NbP in I41md was studied in GGA-PBEsol, where its cell volume V (Z = 4) equals 124.5 Å³ and its volume per atom equals 15.56 Å³.